Zr6O11 in Pmm2 was studied in r²SCAN, where its highest phonon frequency equals 719 cm-1, its highest longitudinal phonon frequency at gamma equals 709 cm-1, its mean phonon frequency equals 354 cm-1, its Debye temperature of the mean phonon frequency equals 678 K, its widest phonon gap equals 0 cm-1 and its zero point energy equals 65.8 meV/atom.
Within r²SCAN, Cu2AuPSe4 in I-42m (remark: has imaginary modes; may be too low, without LO-TO splitting) is found to have a highest phonon frequency of 365 cm-1.
Ba2Mo3O10 in C2/m was studied in r²SCAN+U, where its highest phonon frequency equals 875 cm-1, its mean phonon frequency equals 345 cm-1, its Debye temperature of the mean phonon frequency equals 661 K, its widest phonon gap equals 9 cm-1, its zero point energy equals 64.1 meV/atom and its isochoric specific heat at 298 K equals 0.400 J/(g K).
Within r²SCAN, Ba4Ir3TaO12 in R-3m is found to have a highest phonon frequency of 825 cm-1, a mean phonon frequency of 313 cm-1, a Debye temperature of the mean phonon frequency of 600 K, a widest phonon gap of 82 cm-1, a zero point energy of 58.1 meV/atom and an isochoric specific heat at 298 K of 0.267 J/(g K).
Nd4N2Se3 in C2/c was studied in r²SCAN, where its highest phonon frequency equals 575 cm-1, its mean phonon frequency equals 197 cm-1, its Debye temperature of the mean phonon frequency equals 377 K, its widest phonon gap equals 170 cm-1, its zero point energy equals 36.6 meV/atom and its isochoric specific heat at 298 K equals 0.241 J/(g K).
Within r²SCAN, Li3VO4·6H2O in R3 is found to have a highest phonon frequency of 3289 cm-1, a highest longitudinal phonon frequency at gamma of 3259 cm-1, a mean phonon frequency of 988 cm-1, a Debye temperature of the mean phonon frequency of 1896 K, a widest phonon gap of 1273 cm-1 and a zero point energy of 183.8 meV/atom.
Sr4MoO6 in C2/c was studied in r²SCAN+U, where its highest phonon frequency equals 610 cm-1, its mean phonon frequency equals 269 cm-1, its Debye temperature of the mean phonon frequency equals 517 K, its widest phonon gap equals 24 cm-1, its zero point energy equals 50.1 meV/atom and its isochoric specific heat at 298 K equals 0.430 J/(g K).
Within r²SCAN, delta-TaON is found to have a highest phonon frequency of 927 cm-1, a highest longitudinal phonon frequency at gamma of 848 cm-1, a mean phonon frequency of 389 cm-1, a Debye temperature of the mean phonon frequency of 746 K, a widest phonon gap of 81 cm-1 and a zero point energy of 72.4 meV/atom.
Within r²SCAN+U, MnTi2F9 in C2/m (remark: has imaginary modes; may be too low, without LO-TO splitting) is found to have a highest phonon frequency of 689 cm-1.
Within r²SCAN+U, MnHfSnO6 in P42nm is found to have a highest phonon frequency of 788 cm-1, a mean phonon frequency of 386 cm-1, a Debye temperature of the mean phonon frequency of 740 K, a widest phonon gap of 32 cm-1, a zero point energy of 71.7 meV/atom and an isochoric specific heat at 298 K of 0.370 J/(g K).
Within r²SCAN+rVV10, C8H20BNaO4 in P2_12_12 is found to have a highest phonon frequency of 3106 cm-1 and a highest longitudinal phonon frequency at gamma of 3106 cm-1.
Na3Mg2P5O16 in P2/c was studied in r²SCAN, where its highest phonon frequency equals 1316 cm-1, its highest longitudinal phonon frequency at gamma equals 1316 cm-1, its mean phonon frequency equals 492 cm-1, its Debye temperature of the mean phonon frequency equals 944 K, its widest phonon gap equals 123 cm-1 and its zero point energy equals 91.5 meV/atom.
Within r²SCAN+rVV10, AgHg2BSe4 in I-4 (remark: may be too low, without LO-TO splitting) is found to have a highest phonon frequency of 561 cm-1.
Within r²SCAN, AuCr2Se4 in Fd-3m is found to have a highest phonon frequency of 269 cm-1, a mean phonon frequency of 158 cm-1, a Debye temperature of the mean phonon frequency of 303 K, a widest phonon gap of 0 cm-1, a zero point energy of 29.3 meV/atom and an isochoric specific heat at 298 K of 0.268 J/(g K).
LaErO3 in Pnma was studied in r²SCAN, where its highest phonon frequency equals 630 cm-1, its mean phonon frequency equals 273 cm-1, its Debye temperature of the mean phonon frequency equals 523 K, its widest phonon gap equals 50 cm-1, its zero point energy equals 50.7 meV/atom and its isochoric specific heat at 298 K equals 0.297 J/(g K).
Ca4TiN4 in P-1 was studied in r²SCAN, where its highest phonon frequency equals 729 cm-1, its highest longitudinal phonon frequency at gamma equals 729 cm-1, its mean phonon frequency equals 323 cm-1, its Debye temperature of the mean phonon frequency equals 619 K, its widest phonon gap equals 42 cm-1 and its zero point energy equals 60.0 meV/atom.
Within r²SCAN+rVV10, Sr3AsN in Pnma is found to have a highest phonon frequency of 432 cm-1, a highest longitudinal phonon frequency at gamma of 432 cm-1, a mean phonon frequency of 159 cm-1, a Debye temperature of the mean phonon frequency of 305 K, a widest phonon gap of 43 cm-1 and a zero point energy of 29.6 meV/atom.
Within r²SCAN, antiperovskite Sc3InN is found to have a highest phonon frequency of 493 cm-1, a mean phonon frequency of 248 cm-1, a Debye temperature of the mean phonon frequency of 476 K, a widest phonon gap of 91 cm-1, a zero point energy of 46.1 meV/atom and an isochoric specific heat at 298 K of 0.413 J/(g K).
Within r²SCAN+rVV10, wurtz-stannite Ag2CdSnS4 is found to have a highest phonon frequency of 366 cm-1, a highest longitudinal phonon frequency at gamma of 366 cm-1, a mean phonon frequency of 171 cm-1, a Debye temperature of the mean phonon frequency of 328 K, a widest phonon gap of 56 cm-1 and a zero point energy of 31.8 meV/atom.
Within r²SCAN+U, Cs2RbV3F12 in P-1 is found to have a highest phonon frequency of 666 cm-1, a highest longitudinal phonon frequency at gamma of 666 cm-1, a mean phonon frequency of 254 cm-1, a Debye temperature of the mean phonon frequency of 487 K, a widest phonon gap of 23 cm-1 and a zero point energy of 47.2 meV/atom.